| compound | space group | method | result |
|---|---|---|---|
| ZnPd₇P₂ | No. 139 | r2SCAN | mean Bader charge on palladium atoms -0.09 e; mean Bader charge on zinc atoms 0.56 e; mean Bader charge on phosphorus atoms 0.05 e |
| AgHg2PdF8 | P2/m | r2SCAN | mean Bader charge on silver atoms 0.86 e; mean Bader charge on mercury atoms 1.36 e; mean Bader charge on palladium atoms 1.61 e; mean Bader charge on fluorine atoms -0.65 e |
| Fe₂EuB₆ | No. 71 | r2SCAN | mean Bader charge on europium atoms 1.37 e; mean Bader charge on iron atoms 0.55 e; mean Bader charge on boron atoms -0.41 e |
| NiGd₃ | No. 62 | r2SCAN | mean Bader charge on gadolinium atoms 0.67 e; mean Bader charge on nickel atoms -2.00 e |
| Zr2Rh5AlB2 | P4/mbm | r2SCAN | mean Bader charge on zirconium atoms 1.75 e; mean Bader charge on rhodium atoms -0.97 e; mean Bader charge on aluminum atoms 1.78 e; mean Bader charge on boron atoms -0.21 e |
| Al₂MgS₄ | No. 227 | r2SCAN | mean Bader charge on magnesium atoms 1.68 e; mean Bader charge on aluminum atoms 2.37 e; mean Bader charge on sulfur atoms -1.60 e |
| β-PtZr | - | r2SCAN | mean Bader charge on zirconium atoms 1.73 e; mean Bader charge on platinum atoms -1.73 e |
| Ag₃PtBa₂ | No. 69 | r2SCAN | mean Bader charge on barium atoms 1.31 e; mean Bader charge on platinum atoms -1.15 e; mean Bader charge on silver atoms -0.49 e |
| GaAgSe₂ | No. 115 | r²SCAN+rVV10 | mean Bader charge on silver atoms 0.33 e; mean Bader charge on gallium atoms 1.10 e; mean Bader charge on selenium atoms -0.71 e |
| Ni₈MgLa₃ | No. 160 | r2SCAN | mean Bader charge on lanthanum atoms 1.13 e; mean Bader charge on magnesium atoms 1.51 e; mean Bader charge on nickel atoms -0.61 e |
| TaCrRh6 | P4/mmm | r2SCAN | mean Bader charge on tantalum atoms 1.60 e; mean Bader charge on chromium atoms 1.02 e; mean Bader charge on rhodium atoms -0.44 e |
| Mg₃CaCs₄F₁₂ | No. 166 | r2SCAN | mean Bader charge on cesium atoms 0.92 e; mean Bader charge on calcium atoms 1.68 e; mean Bader charge on magnesium atoms 1.79 e; mean Bader charge on fluorine atoms -0.89 e |
| Sn₂FeCaO₆ | No. 137 | r²SCAN+U | mean Bader charge on calcium atoms 1.61 e; mean Bader charge on iron atoms 1.44 e; mean Bader charge on tin atoms 2.58 e; mean Bader charge on oxygen atoms -1.37 e |
| SnCuYTeSe₂ | No. 63 | r²SCAN+rVV10 | mean Bader charge on yttrium atoms 1.89 e; mean Bader charge on copper atoms 0.19 e; mean Bader charge on tin atoms 0.95 e; mean Bader charge on tellurium atoms -0.90 e; mean Bader charge on selenium atoms -1.07 e |
| SrPt2AlSn | P4/nmm | r2SCAN | mean Bader charge on strontium atoms 1.42 e; mean Bader charge on platinum atoms -1.84 e; mean Bader charge on aluminum atoms 1.78 e; mean Bader charge on tin atoms 0.48 e |
| AlRbCs₂Cl₆ | No. 225 | r²SCAN+rVV10 | mean Bader charge on cesium atoms 0.89 e; mean Bader charge on rubidium atoms 0.85 e; mean Bader charge on aluminum atoms 2.48 e; mean Bader charge on chlorine atoms -0.85 e |